Within HSE06, HgLi2O2 [I4/mmm, #139] is found to have a calculated E_g of 4.03 eV.